CsCl-type InRh in Pm-3m; PBEsol+DMFT; Sommerfeld coefficient 4.468 mJ/(mol K²)
amorphous Si58N42 at 2.467 g/cm³; r²SCAN+rVV10 (remark: a learned potential made the glass); phonon entropy Sph (T = 300 K) 1.58 k_B per atom; zero point energy EZP 93.1 meV/atom
ZrCu2Ga3 in Cmmm; r2SCAN; distance to the convex hull 99 meV/atom; atomization energy per atom 3.96 eV/atom; density of states at the Fermi level 0.32 per eV per atom; band-structure Sommerfeld coefficient γ_band 4.56 mJ/(mol K²); density 7.78 g/cm3
BaSr2Ga2Si2 in Immm; r2SCAN; distance to the convex hull 5 meV/atom; atomization energy per atom 3.52 eV/atom; density of states at the Fermi level 0.27 per eV per atom; band-structure Sommerfeld coefficient γ_band 4.48 mJ/(mol K²); density 4.27 g/cm3
YAg2F6 (yttrium silver fluoride) in Immm; r2SCAN; distance to the convex hull 47 meV/atom; atomization energy per atom 4.33 eV/atom; density of states at the Fermi level 0.21 per eV per atom; band-structure Sommerfeld coefficient γ_band 4.50 mJ/(mol K²); density 5.60 g/cm3
Y3Ag2 intermetallic in P4/mmm; r2SCAN; distance to the convex hull 20 meV/atom; atomization energy per atom 3.86 eV/atom; density of states at the Fermi level 0.65 per eV per atom; band-structure Sommerfeld coefficient γ_band 7.70 mJ/(mol K²); density 6.18 g/cm3
Pd3Ag in R-3m; PBEsol+DMFT; Sommerfeld coefficient 12.248 mJ/(mol K²)
ZrCoNi2Al4 in P4/mmm, on the lattice of TiCoNi2Al4; PBEsol+DMFT; Sommerfeld coefficient 11.472 mJ/(mol K²)
TiMoZn2 intermetallic in P4/mmm; r2SCAN; distance to the convex hull 82 meV/atom; atomization energy per atom 3.45 eV/atom; density of states at the Fermi level 0.51 per eV per atom; band-structure Sommerfeld coefficient γ_band 4.84 mJ/(mol K²); density 7.80 g/cm3
SrNi4Bi12 in Im-3; r²SCAN+rVV10; distance to the convex hull 10 meV/atom; atomization energy per atom 3.19 eV/atom; density of states at the Fermi level 0.52 per eV per atom; band-structure Sommerfeld coefficient γ_band 20.9 mJ/(mol K²); density 10.52 g/cm3; spin-orbit-corrected formation energy per atom -0.078 eV/atom
Ti2NbCo in P4/mmm; r2SCAN; distance to the convex hull 45 meV/atom; atomization energy per atom 5.29 eV/atom; density of states at the Fermi level 0.75 per eV per atom; band-structure Sommerfeld coefficient γ_band 7.12 mJ/(mol K²); density 6.63 g/cm3
As2SbSc6Se3 in C2/m; r2SCAN; distance to the convex hull 28 meV/atom; atomization energy per atom 4.98 eV/atom; density of states at the Fermi level 0.41 per eV per atom; band-structure Sommerfeld coefficient γ_band 11.8 mJ/(mol K²); density 5.05 g/cm3; spin-orbit-corrected formation energy per atom -1.648 eV/atom
YNbSi (yttrium niobium silicide) in I4/mmm; PBEsol+DMFT; Sommerfeld coefficient 10.614 mJ/(mol K²)
V3Mo2 intermetallic in Fmmm; PBEsol+DMFT; Sommerfeld coefficient 14.495 mJ/(mol K²)
BaPd4Si12 (barium palladium silicide) in Im-3; r2SCAN; distance to the convex hull 187 meV/atom; atomization energy per atom 4.54 eV/atom; density of states at the Fermi level 0.50 per eV per atom; band-structure Sommerfeld coefficient γ_band 20.1 mJ/(mol K²); density 4.97 g/cm3
RhPdAuBi in F-43m; r2SCAN; distance to the convex hull 118 meV/atom; atomization energy per atom 3.86 eV/atom; density of states at the Fermi level 0.74 per eV per atom; band-structure Sommerfeld coefficient γ_band 7.00 mJ/(mol K²); density 14.41 g/cm3; spin-orbit-corrected formation energy per atom 0.013 eV/atom
Li2Pr2Ge3 in Cmcm; r2SCAN; distance to the convex hull 0.0 meV/atom; density of states at the Fermi level 0.16 per eV per atom; band-structure Sommerfeld coefficient γ_band 2.59 mJ/(mol K²); density 5.81 g/cm3
Ge5TeY8 in I-4; r2SCAN; distance to the convex hull 49 meV/atom; atomization energy per atom 4.95 eV/atom; density of states at the Fermi level 0.55 per eV per atom; band-structure Sommerfeld coefficient γ_band 18.2 mJ/(mol K²); density 5.66 g/cm3; spin-orbit-corrected formation energy per atom -1.046 eV/atom
a-Ge0.25As0.14Se0.61; r²SCAN+rVV10 (remark: a learned potential made the glass); phonon entropy Sph (T = 300 K) 4.80 k_B per atom; zero point energy EZP 28.1 meV/atom
Hf2Ti3Si4 (hafnium titanium silicide) in P21/c; r²SCAN, harmonic, at constant volume; molar heat capacity at constant volume at 298 K (harmonic, r²SCAN) 193.5 J/(mol K)
La3Fe2N6 (lanthanum iron nitride) in I4/mmm; r2SCAN; distance to the convex hull 109 meV/atom; atomization energy per atom 5.45 eV/atom; density of states at the Fermi level 0.25 per eV per atom; band-structure Sommerfeld coefficient γ_band 6.5 mJ/(mol K²); density 6.87 g/cm3
La2FeGaC (lanthanum iron gallium carbide) in P4/mmm; PBEsol+DMFT; Sommerfeld coefficient 15.040 mJ/(mol K²)
Ag2Cr2GeS6 in C2/m; r2SCAN; S_vib(50 K) 50 J/(mol K); S_vib(100 K) 113 J/(mol K); S_vib(200 K) 235 J/(mol K); S_vib(298 K) 328 J/(mol K); S_vib(600 K) 508 J/(mol K); S_vib(1000 K) 646 J/(mol K)
KLaNaO5Ta in P4/nmm; r2SCAN; S_vib(50 K) 20.7 J/(mol K); S_vib(100 K) 67.5 J/(mol K); S_vib(200 K) 154.8 J/(mol K); S_vib(298 K) 222.3 J/(mol K); S_vib(600 K) 361.8 J/(mol K); S_vib(1000 K) 472.5 J/(mol K)
Li4ZnF7 (lithium zinc fluoride) in Cm; r2SCAN; distance to the convex hull 77 meV/atom; atomization energy per atom 3.85 eV/atom; density of states at the Fermi level 0.22 per eV per atom; band-structure Sommerfeld coefficient γ_band 6.1 mJ/(mol K²); density 3.15 g/cm3
TaRhPt2 intermetallic in Amm2; r2SCAN; distance to the convex hull 19 meV/atom; atomization energy per atom 6.92 eV/atom; density of states at the Fermi level 0.31 per eV per atom; band-structure Sommerfeld coefficient γ_band 2.92 mJ/(mol K²); density 18.43 g/cm3; spin-orbit-corrected formation energy per atom -0.725 eV/atom
VSn4 intermetallic in I-42m; PBEsol+DMFT; Sommerfeld coefficient 15.575 mJ/(mol K²)
CrRh2 in P63/mmc, (10-10) surface, 4.6 Å film; PBEsol+DMFT; Sommerfeld coefficient 15.453 mJ/(mol K²)
AsSc2Te in P63/mmc; r2SCAN; isobaric heat capacity at 300 K 96.8 J/(mol K); specific heat (300 K) 0.332 J/g·K; electronic contribution to the heat capacity 1.6 J/(mol K)
MoNbO4 (molybdenum niobium oxide) in P-421m; PBEsol+DMFT; Sommerfeld coefficient 13.716 mJ/(mol K²)
TaCo4Ge6 (tantalum cobalt germanide) in I-42m; PBEsol+DMFT; Sommerfeld coefficient 20.57 mJ/(mol K²)
ordered Ba0.5Sr0.5MoO4 in I-4m2; r2SCAN; Cv (T = 50 K) 34.2 J/(mol K); Cv (T = 100 K) 67.2 J/(mol K); Cv (T = 200 K) 99.6 J/(mol K); Cv (T = 298 K) 115.8 J/(mol K); Cv (T = 600 K) 137.4 J/(mol K); Cv (T = 1000 K) 144.6 J/(mol K)